Calculated properties

Q: What does r2SCAN+rVV10 shifted to the HSE06 gap give for C15H14O5S (P-1)?
A: The refractive index at long wavelengths is 1.77, the electronic permittivity is 3.12, the refractive index at 589 nm is 1.82, the birefringence at long wavelengths is 0.337, the birefringence at 589 nm is 0.384 and the Abbe number is 19.

Q: What does r2SCAN shifted to the HSE06 gap give for BiMgTaO5 (P21/c)?
A: The refractive index at long wavelengths is 1.97, the electronic permittivity is 3.89, the refractive index at 589 nm is 2.02, the birefringence at long wavelengths is 0.037, the birefringence at 589 nm is 0.040 and the Abbe number is 31.

Task: estimate the r2SCAN with HSE06 band edges result for the Li_Cd defect in Cd3BeS4 (P-43m) (in the growth that favours it most).
Answer: formation energy with Fermi level in mid gap 0.17 eV

Task: estimate the r2SCAN+DMFT at 600 K with a fixed double counting result for Fe6BeSi (P-6m2) (double counting: fixed, bands: r2scan, kelvin: 600).
Answer: magnetic ions' share of the states at the poorer edge of the gap by DMFT, taken as 0 if there is no gap or a wide band sets it 0.00 %

Task: estimate the r2SCAN result for GaTaO4 (Cmmm).
Answer: formation energy -2.66 eV per atom

Task: estimate the HSE06+SOC result for p-type conduction in Sr2P4O12·6H2O (P-1) (remark: The holes are so heavy that they may hop rather than move in bands, which the calculation assumes).
Answer: Seebeck coefficient at 300 K (doping 1e+18 per cm³) 708 μV/K, Seebeck coefficient at 300 K (doping 1e+19 per cm³) 509 μV/K, Seebeck coefficient at 300 K (doping 1e+20 per cm³) 312 μV/K and Seebeck coefficient at 300 K (doping 1e+21 per cm³) 125 μV/K

Task: estimate the r2SCAN result for VNi6Bi (P4/mmm).
Answer: lattice constant a 3.659 Å, lattice constant c 7.327 Å, density 10.36 g/cm³, mean distance to the nearest neighbour 2.485 Å, shortest distance from Bi to its first shell of neighbours 2.587 Å and longest distance from Bi to its first shell of neighbours 2.734 Å

Q: What does HSE06 give for Cu(BF4)2 (C2/m)?
A: The sizes of the largest moments within atomic spheres (Cu) is 0.83 μB.